Computed values

Calculations on tetragonal CaF2 [P42/mnm] with MACE-MPA-0 (machine-learned potential) yield a cell volume V of 99.37 Å³ and a number of atoms in the cell of 6.
Calculations on hexagonal AuAg5 [P-62m] with EAM (force field) yield a cell volume V of 102.2 Å³, a number of formula units Z of 1 and a volume per atom of 17.04 Å³.
Calculations on orthorhombic Cs2CrO4 [Pnma] with optB86b-vdW yield a cell volume V (28 atoms) of 584.4 Å³.
With HSE06, we obtain for hexagonal AgAuAl2O4 [P-6m2] a cell volume V of 88.68 Å³ and a number of atoms in the cell of 8.
Calculations on Ti7V17O56 [P-1] with r2SCAN+U yield a cell volume V of 1237 Å³ and a number of formula units Z of 1.
With PET-OMAD-S (machine-learned potential), we obtain for monoclinic In2Al3GaN6 [Cm] a cell volume V of 291.2 Å³, a number of formula units Z of 2 and a volume per atom of 12.14 Å³.
Calculations on tetragonal MnSn2 [P4/mmm] with LDA (remark: not the ground state) yield a cell volume V of 62.74 Å³ and a number of atoms in the cell of 3.
Calculations on hexagonal LaIrZn [P-6m2] with rev-vdW-DF2 yield a cell volume V of 66.40 Å³, a number of atoms in the cell of 3 and a volume per atom of 22.13 Å³.
Calculations on tetragonal MgIn2SiO6 [I4/m] with WC yield a cell volume V of 203.9 Å³, a number of atoms in the cell of 20 and a volume per atom of 10.20 Å³.
Calculations on tetragonal Zn2AgGa [P4/mmm] with r²SCAN yield a cell volume V of 63.03 Å³, a number of formula units Z of 1 and a volume per atom of 15.76 Å³.
With revPBE, we obtain for orthorhombic PdPtSn2 [Pmn21] a cell volume V (8 atoms) of 164.5 Å³ and a volume per atom of 20.56 Å³.
With PBEsol, we obtain for hexagonal WAu5 [P-62m] a cell volume V of 99.84 Å³ and a number of formula units Z of 1.
With SevenNet-0 (machine-learned potential), we obtain for monoclinic Rb2PNO6 [Pm] a cell volume V (10 atoms) of 205.9 Å³ and a volume per atom of 20.59 Å³.
With r²SCAN, we obtain for trigonal Mn2Rh3As [P-3m1] a cell volume V of 85.53 Å³, a number of formula units Z of 1 and a volume per atom of 14.26 Å³.
With r2SCAN+rVV10, we obtain for monoclinic NbMoO4 [P21] a cell volume V (12 atoms) of 136.1 Å³.
Calculations on SiC [P-6m2] with PET-OMat-S (machine-learned potential) yield a cell volume V of 18.29 Å³, a number of formula units Z of 1 and a volume per atom of 9.147 Å³.
Calculations on cubic Rb3VTe4 [I-43m] with vdW-DF3-opt2 yield a cell volume V (Z = 2) of 640.1 Å³.
With r²SCAN, we obtain for orthorhombic CsSnCl3 [Pna21] a cell volume V (20 atoms) of 702.6 Å³.
Calculations on SrSeO3 [P21/m] with MACE-MPA-0 (machine-learned potential) yield a cell volume V (10 atoms) of 161.6 Å³.
With SevenNet-0 (machine-learned potential), we obtain for tetragonal TiMn4Al8 [I4/mmm] a cell volume V of 369.6 Å³ and a number of formula units Z of 2.
Calculations on monoclinic TaNbVO6 [Cm] with SevenNet-l3i5 (machine-learned potential) yield a cell volume V of 235.5 Å³ and a number of formula units Z of 2.
Calculations on tetragonal LuAuAg [I4mm] with TM yield a cell volume V of 116.9 Å³ and a number of atoms in the cell of 6.
With r²SCAN, we obtain for orthorhombic La2Ru2Al [Immm] a cell volume V of 219.3 Å³ and a number of atoms in the cell of 10.
With r²SCAN, we obtain for triclinic Hg2Zn2(SO4)3 [P1] a cell volume V (19 atoms) of 289.8 Å³ and a volume per atom of 15.25 Å³.